First-principles data

Within r2SCAN+rVV10, CH4N3Rb (Pnma, no. 62) is found to have an average self-force constant of Rb of 38 N/m, an average self-force constant of C of 846 N/m, an average self-force constant of N of 643 N/m and an average self-force constant of H of 255 N/m.